Mg2AsI (space group P3m1) / DFT-HSE06 / theoretical bandgap 2.4 eV
InTeBr (space group P2_1/c) / an optimally tuned hybrid with spin-orbit coupling / theoretical bandgap 2.8 eV
Ca2CdSb2 (space group Cmc2_1) / DFT-HSE06 / theoretical bandgap 1.0 eV
AlOBr (space group Pmmn) / DFT-HSE06 / theoretical bandgap 5.5 eV
Ho3ScNb4C8 (space group R-3m) / DFT-r2SCAN (remark: 4f levels left out) / theoretical bandgap 0.0 eV
NbIr3 (space group Pm-3m) / DFT-PBEsol / theoretical bandgap 0.0 eV
LiSbS2 (space group Fd-3m) / DFT-r2SCAN / theoretical bandgap 1.7 eV
NaMg2AlTe4 (space group Pmn2_1) / HSEsol / theoretical bandgap 3.2 eV
alpha-NaOH / DFT-PBE / theoretical bandgap 2.8 eV
ZnIn2Te4 (space group I-4) / DD-RSH-CAM with spin-orbit coupling / theoretical bandgap 1.7 eV; vs lab value: band gap = 1.4 eV (indirect, photoconductivity)
Li2SiAs2 (space group Ibam) / DFT-HSE06 / theoretical bandgap 1.0 eV
ScMgRuRh (space group F-43m) / DFT-PBE / theoretical bandgap 0.0 eV